Ba2PtO4 (Pbam) / HSE06 / calculated smallest direct gap: 2.396 eV
AlVZr$_{2}$N (P4/mmm, #123) / r²SCAN / states at the Fermi level per eV per atom of its element (Zr 4d): 1.03 / states at the Fermi level per eV per atom of its element (V 3d): 1.07 / states at the Fermi level per eV per atom of its element (Al 3p): 0.25 / states at the Fermi level per eV per atom of its element (N 2p): 0.083
RuSr$_{2}$O$_{5}$ (Pnma, #62) / PBEsol+U (remark: has imaginary modes) / electronic permittivity: 10.5 / refractive index: 3.25 / birefringence: 0.254 / reflectance below the gap: 0.280 / electronic polarisability: 18.9 Å³ per formula unit / highest polar longitudinal frequency: 740 cm-1
NiSeO$_{4}$ (C2/c, #15) / HSE06 / sizes of the largest moments within atomic spheres (Ni): 1.71 μB
RbTlAgCl6 (C2) / r2SCAN+rVV10 / mean Bader charge (Rb): 0.89 e / mean Bader charge (Tl): 1.40 e / mean Bader charge (Ag): 0.86 e / mean Bader charge (Cl): -0.53 e
Pd$_{6}$Ca$_{2}$Ge (P$\bar{3}$m1, #164) / r²SCAN / reflectance (450 nm): 51 % / reflectance (550 nm): 54 % / reflectance (633 nm): 56 % / reflectance (650 nm): 55 %
AlLiMg$_{2}$Te$_{4}$ (I$\bar{4}$2m, #121) / HSE06 / calculated smallest direct gap: 3.338 eV
Pt(110) deposited on ZrOS(110) / r2SCAN+rVV10 with HSE06 band edges (remark: this method failed a lab check: a barrier's change between two metals on one substrate) / electron barrier: 1.58 eV / hole barrier: 1.90 eV
SmOF (Pnma, #62) / r²SCAN / elastic constant (C44): 39.5 GPa / elastic constant (C55): 55.6 GPa / elastic constant (C66): 52.5 GPa
AuCd$_{2}$Na$_{3}$O$_{6}$ (C2/m, #12) / HSE06 / calculated least direct gap: 3.14 eV / calculated band gap with spin-orbit coupling: 2.98 eV / calculated least direct gap with spin-orbit coupling: 3.19 eV
C$_{7}$H$_{9}$Br$_{4}$NTi (Aea2, #41) / r2SCAN+rVV10 / distance to the next valence band: 0.00 eV
YSc3Ag4 (P4/mmm) / r²SCAN (remark: metallic, and in good metals electrons carry most of the heat) / bulk over shear modulus: 2.57 / longitudinal sound speed: 4.42 km/s / transverse sound speed: 2.24 km/s / mean sound speed: 2.51 km/s / Debye temperature: 271 K / minimum lattice thermal conductivity: 0.65 W/(m K)
Co$_{2}$ZnF$_{6}$ (P$\bar{3}$1m, #162) / r2SCAN+U shifted to the HSE06 gap / refractive index at long wavelengths: 1.55 / electronic permittivity: 2.42 / refractive index at 589 nm: 1.57 / birefringence at long wavelengths: 0.036 / birefringence at 589 nm: 0.038 / Abbe number: 64
TiZn$_{2}$O$_{4}$ (C2, #5) / r²SCAN / electron mass (at 18° from [101]): 1.4 m_e / electron mass (at 32° from [10−1]): 2.2 m_e / electron mass (along b): 2.4 m_e
RuCoSr$_{2}$O$_{6}$ (C2/m, #12) / r2SCAN+U shifted to the HSE06 gap / refractive index at long wavelengths: 2.58 / electronic permittivity: 6.64 / refractive index at 589 nm: 2.99 / birefringence at long wavelengths: 0.359 / birefringence at 589 nm: 0.850 / onset of direct absorption at 1 per μm: 2.43 eV
ZnMnCr4Te8 (F-43m), at 300 K / r2SCAN+rVV10 / frequency below which heat is carried (50%): 37 cm-1 / frequency below which heat is carried (90%): 74 cm-1
C$_{5}$H$_{5}$AgClN$_{3}$O$_{3}$ (P2$_{1}$2$_{1}$2, #18) / r2SCAN+rVV10 shifted to the HSE06 gap / onset of direct absorption at 1 per μm: 3.75 eV / calculated onset above band gap: 0.03 eV / onset of direct absorption at 10 per μm: 4.14 eV / direct absorption at 589 nm: 0.00 per μm / efficiency of an ideal solar cell 0.5 μm thick by direct absorption: 0.3 %
Au$_{2}$MgY$_{2}$ (P4/mbm, #127) / r²SCAN / nearest neighbours (Y–Au): 2.93 Å / nearest neighbours (Mg–Au): 3.08 Å
PaZn$_{2}$Br$_{8}$ (C2/m, #12) / r2SCAN+rVV10 / magnetic moment: 0.09 μB per atom
ErAu2In (Fm-3m) / r²SCAN / width of the hyperbolic range of photon energy: 0.00 eV / chroma C*: 17 / lightness L*: 90 / redness a*: -4 / yellowness b*: 16 / least plasma energy over polarisations: 6.61 eV
CuCrBa$_{4}$F$_{12}$ (C2/m, #12) / HSE06 / density: 5.097 g/cm³ / mean distance to the nearest neighbour: 2.213 Å / lattice constant a: 6.112 Å / lattice constant b: 15.56 Å / lattice constant c: 6.116 Å / β of the conventional cell: 90.01 °
Ga$_{16}$Os$_{7}$Zr$_{6}$ (Fm$\bar{3}$m, #225) / r²SCAN / density: 10.53 g/cm³ / energy above competing phases: 105 meV/atom / cohesive energy: 5.07 eV/atom / states at Fermi level: 0.41 per eV per atom
MnBi$_{3}$O$_{6}$ (Cmc2$_{1}$, #36) / r2SCAN+U / mean Bader basin volume (Bi): 18.7 Å³ / mean Bader basin volume (Mn): 9.3 Å³ / mean Bader basin volume (O): 14.0 Å³
MgRbSbI$_{6}$ (P312, #149) / r²SCAN / lowest optical phonon at the zone centre (negative if imaginary): 24.72 cm⁻¹ / mean electronic relative permittivity: 4.013 / long-wavelength refractive index (mean over directions): 2.003 / birefringence (extraordinary less ordinary index): -0.274